First-principles data

PtSiS in Pca21 by DFT (r2SCAN) → calculated nonpolar reference bandgap 0.38 eV
CaO6SnY2 in R3, #146 by DFT (r2SCAN) → calculated nonpolar reference bandgap 4.70 eV